[DFT-HSE06] MgRh2Sn2 (P-3m1, No. 164): conventional cell volume (Z = 1) = 92.00 Å³
[rev-vdW-DF2] PSeCl (R3m): volume of the conventional unit cell (hexagonal axes, Z = 3) = 200.4 Å³
[CHGNet 0.3.0 (machine-learned potential)] LuVO3 (Pnma, No. 62): unit cell volume (Z = 4) = 224.9 Å³
[PET-OMat-S (machine-learned potential)] SrMgTiPt2 (I-4m2): cell volume (10 atoms) = 214.5 Å³
[r2SCAN+rVV10] GeSb2Se5 (P21/m, No. 11): unit cell volume (Z = 2) = 429.0 Å³
[PET-OMAD-S (machine-learned potential)] Nb4V3Mo2 (P-3m1): unit cell volume = 139.8 Å³, number of atoms in the cell = 9
[SevenNet-l3i5 (machine-learned potential)] Sn3SiC4 (P-43m, No. 215): conventional cell volume (8 atoms) = 117.7 Å³
[DFT-r2SCAN] Y3Zr2N4 (C2/m, No. 12): conventional cell volume = 273.6 Å³, number of formula units Z = 2
[DFT-r2SCAN] YSc4Ga5 (P4/mmm, No. 123): unit cell volume = 194.0 Å³, number of atoms in the cell = 10, volume per atom = 19.40 Å³
[PET-OMat-S+D3(BJ) (machine-learned potential)] BiSb3Te6 (Pm): conventional cell volume (Z = 1) = 324.4 Å³
[PET-MAD-S 1.6 (machine-learned potential)] CuO (P42/mmc): unit cell volume = 42.73 Å³, number of formula units Z = 2
[DFT-r2SCAN] Sc2Ti19Al39 (Pmmm): unit cell volume = 958.8 Å³, number of formula units Z = 1
[DFT-HSE06] Ga3AlN2P2 (R3m): unit-cell volume (hexagonal axes, 24 atoms) = 373.4 Å³
[DFT-r2SCAN] Cd3In3P3Se2S (Cm, No. 8): unit cell volume (24 atoms) = 639.1 Å³, volume per atom = 26.63 Å³
[DFT-PBEsol] HfSnSe4 (P-4m2, No. 115): cell volume V = 145.8 Å³, number of formula units Z = 1
[DFT-r2SCAN] Sc2BN (Cmcm, No. 63): unit cell volume (Z = 4) = 198.1 Å³